Calculated properties

When In$_{\mathrm{Sr}}$ in a-Sr–Ti–O (20 at.% Sr, 20 at.% Ti and 60 at.% O) (site-to-site average) is calculated with HSE (remark: this method failed its lab check; a learned potential made the glass), the U_eff = E(q+1) + E(q−1) − 2E(q) at q = 0 is -0.83 eV.

We ran r²SCAN on monoclinic Cu$_2$Pd$_2$Fe [#12] and found that its calculated E$_g$ is 0.00 eV.

We ran r2SCAN with HSE06 band edges on Sn$_{\mathrm{Bi}}$ in orthorhombic VBiCa$_2$O$_6$ [#36] and found that its E$_{ZPL}$ (hole capture, initial charge -1) is 2.23 eV, its reorganisation energy λ for hole capture by a centre of charge -1 is 0.96 eV, its mean energy of the phonons coupled to hole capture by a centre of charge -1 is 51 meV, its Huang–Rhys factor S (lower bound, hole capture, q = -1) is 18.8, its classical barrier for nonradiative hole capture in charge state -1 is 0.42 eV and its peak emission energy E$_{em}$ for hole capture at charge -1 (if radiative) is 1.27 eV.

We ran B1WC on monoclinic ZrS$_3$ [#11] (-2.4% (001) biaxial strain) and found that its calculated minimum direct band gap is 1.800 eV. Measurements on unstrained ZrS3 (ZrSe3 type, P21/m) find a smallest direct gap of 2.57 eV (single crystal, E perpendicular to b, optical absorption).

We ran r2SCAN+U on triclinic Mn$_3$NiY$_4$O$_{12}$ [#2] and found that its conduction-band effective mass is 1.20 m_e.

When Ca3Ni6PdPt2 [R-3m] is calculated with r2SCAN with spin–orbit coupling, the orbital moment μ$_L$ of Ni for spins parallel to the c axis is 0.039 μB, the orbital moment μ$_L$ of Pd for spins parallel to the c axis is 0.006 μB, the orbital moment μ$_L$ of Pt for spins parallel to the c axis is 0.033 μB and the μ$_{orb}$ of Pd (spins ∥ a) is 0.006 μB.

We ran r2SCAN shifted to the HSE06 gap on monoclinic Rh$_2$CoRb$_3$S$_6$ [#12] and found that its calculated absorption onset relative to the band gap is 0.11 eV, its direct absorption onset at α = 10 μm⁻¹ is 2.70 eV, its direct contribution to the absorption coefficient at 589 nm is 0.00 per μm and its η$_{max}$ of an ideal 0.5 μm thick solar cell (direct transitions only) is 12.9 %.

We ran HSE06 with spin-orbit coupling where it matters, averaged at 300 K, over all directions on tetragonal TlF [#129] and found that its avg. m$_h$* at the HSE06 level is 1.41 m_e.

When N on O's site in MgZn7O8 [P3m1] (site 1b at 1/3 2/3 0.88) is calculated with r2SCAN with HSE06 band edges (remark: further charges may be stable), the emission FWHM at 300 K for hole capture in charge state -1 is 0.40 eV.

When monoclinic Ta$_2$La$_5$O$_{12}$ [#12] is calculated with r²SCAN (remark: without LO-TO splitting), the top zone-centre optical mode is 725 1/cm.

When MgCd3Te4 [P-43m] is calculated with r²SCAN, the isotropic average of the lattice thermal conductivity tensor at 300 K is 5.145 W/mK and the isotropic average of the lattice thermal conductivity tensor at 300 K in the absence of isotopic disorder is 5.224 W/mK.

When monoclinic Al$_2$Ca$_3$N$_4$ [#15] is calculated with r²SCAN, the Al-site V$_{zz}$ is 1.42 ×10²¹ V/m², the (V$_{xx}$ − V$_{yy}$)/V$_{zz}$ at the Al site is 0.52, the modulus of the aluminum nuclear quadrupole coupling e²Qq/h is 5.02 MHz and the Al NQR frequency ν$_{NQR}$ (highest line) is 1.44 MHz.

We ran r²SCAN on orthorhombic Pd$_3$CoSr$_4$ [#38] and found that its mass per unit volume is 5.45 g/cm^3, its energy above the lowest-energy combination of other phases is 131 meV atom⁻¹, its cohesive energy is 3.38 eV per atom and its density of states at the Fermi level is 0.34 per eV per atom.

When tetragonal CdGa$_3$Ba [#107] is calculated with PET-OMAD-S (machine-learned potential), the min. optical phonon freq. at Γ (imag. as negative) is 45.56 1/cm.

When the barium gallium ruthenium oxide Ba₂GaRuO₆ [#225] is calculated with r²SCAN, the average spin moment m$_s$ per Ru site including the moments it induces is 2.91 μB.

When monoclinic Sb$_2$S$_3$ [#11] is calculated with HSE06 with spin–orbit coupling, the intrinsic charge-carrier density (n$_i$, 900 K) is 2.2e+16 cm⁻³.